{"formula": "Mg2K3PCl4", "sg": "No. 166", "xc": "r2SCAN+rVV10", "total magnetic moment [μB/formula unit]": 0.00}